Ga2Al2PAs3 in P3m1 (uniaxial [0001] strain of -1%) was studied in PBEsol+D3(BJ) (remark: doubtful), where its CBM effective mass equals 0.15 m0.